{"formula": "rhombohedral CuInAsCl", "sg": "R3m", "xc": "PBE+D3(BJ)", "unit cell volume (hexagonal axes) [Å³]": 238.8, "number of formula units Z": 3}
{"formula": "orthorhombic CoFe", "sg": "Cmme", "xc": "EAM (force field)", "unit cell volume (Z = 4) [Å³]": 90.98}
{"formula": "In2Ga2AlAs5", "sg": "Imm2", "xc": "PET-OMAD-S+D3(BJ) (machine-learned potential)", "unit cell volume [Å³]": 481.6, "number of formula units Z": 2}
{"formula": "hexagonal Hf4ZnC2P", "sg": "P-6m2", "xc": "DFT-HSE06", "unit cell volume (Z = 1) [Å³]": 127.2}
{"formula": "orthorhombic Rb2Pd3S4", "sg": "Fmmm", "xc": "DFT-PBE", "unit cell volume (Z = 4) [Å³]": 938.9}
{"formula": "Ba(BF4)F", "sg": "Amm2", "xc": "DFT-r2SCAN", "unit cell volume [Å³]": 192.2, "number of formula units Z": 2, "volume per atom [Å³]": 13.73}
{"formula": "MgZn3Cd6S2Te8", "sg": "P1", "xc": "MACE-MPA-0 (machine-learned potential)", "unit cell volume [Å³]": 640.0, "number of formula units Z": 1}
{"formula": "monoclinic Nb2Te", "sg": "C2/m", "xc": "DFT-r2SCAN", "unit cell volume [Å³]": 502.6, "number of formula units Z": 8}
{"formula": "monoclinic Li2Ni3RuO8", "sg": "C2/m", "xc": "r2SCAN+U", "unit cell volume [Å³]": 278.0, "number of formula units Z": 2, "volume per atom [Å³]": 9.930}
{"formula": "tetragonal Sc2Ag2Cu2CdIn", "sg": "P-4m2", "xc": "DFT-PBEsol", "unit cell volume (8 atoms) [Å³]": 137.3, "volume per atom [Å³]": 17.16}
{"formula": "monoclinic TiV2CN2", "sg": "Cm", "xc": "DFT-r2SCAN", "unit cell volume (12 atoms) [Å³]": 109.7, "volume per atom [Å³]": 9.145}
{"formula": "cubic Pb2Si", "sg": "Fm-3m", "xc": "SCAN", "unit cell volume (Z = 4) [Å³]": 345.0}
{"formula": "Zr8Te", "sg": "P-6m2", "xc": "DFT-r2SCAN", "unit cell volume (Z = 1) [Å³]": 207.3, "volume per atom [Å³]": 23.03}
{"formula": "Mg4HfTi3N8", "sg": "P2/m", "xc": "r2SCAN+rVV10", "unit cell volume [Å³]": 161.4, "number of atoms in the cell": 16}
{"formula": "orthorhombic SnBi3", "sg": "Pmm2", "xc": "DFT (LDA)", "unit cell volume (Z = 1) [Å³]": 125.1}
{"formula": "cubic Sc6Mg2C", "sg": "Fm-3m", "xc": "DFT-PBEsol", "unit cell volume (36 atoms) [Å³]": 765.4}